First-principles data

1. Na2In3Ge in P3m1: DFT-r2SCAN total magnetic moment 0.00 μB per formula unit
2. KMgBi in P4/nmm: DFT-r2SCAN total magnetic moment 0.00 μB per formula unit
3. Ta$_{11}$WSi$_{24}$ in C2: DFT-PBEsol total magnetic moment 0.00 μB per formula unit
4. Rh$_{5}$Ni$_{2}$ in I4/mmm: DFT-PBEsol (remark: doubtful) total magnetic moment 0.84 μB per formula unit
5. niobium(V) iodide (NbI$_{5}$) in I4: r2SCAN+rVV10 total magnetic moment 0.00 μB per formula unit
6. Al$_{3}$SbBr$_{6}$ in P6$_{3}$: r2SCAN+rVV10 total magnetic moment 0.00 μB per formula unit
7. H$_{4}$MnO$_{2}$Br$_{2}$ in C2/m: r2SCAN+rVV10 (remark: not the ground state) total magnetic moment 5.00 μB per formula unit
8. Ca2PtAg in Fm-3m: r2SCAN+rVV10 total magnetic moment 0.00 μB per formula unit
9. BaPdSi in P213: DFT-PBEsol total magnetic moment 0.00 μB per formula unit
10. ScFe$_{7}$O$_{12}$ in Cm: DFT-r2SCAN (remark: another spin order may be lower) total magnetic moment 5.0 μB per formula unit
11. LiBeSi$_{3}$N$_{5}$ in P2$_{1}$: DFT-HSE06 total magnetic moment 0.00 μB per formula unit
12. Li$_{13}$Sn$_{5}$ in P-3m1: DFT-r2SCAN total magnetic moment 0.00 μB per formula unit
13. ZnPt$_{3}$O$_{6}$ in Cmmm: DFT-r2SCAN total magnetic moment 0.00 μB per formula unit
14. MnFeGaO4 in Imma: PBE+U total magnetic moment 0.00 μB per formula unit
15. Nb2Rh2B3 in Cmc21: DFT-r2SCAN total magnetic moment 0.00 μB per formula unit
16. Zr$_{11}$Ni$_{4}$Au$_{9}$ in Cmmm: DFT-r2SCAN total magnetic moment 0.00 μB per formula unit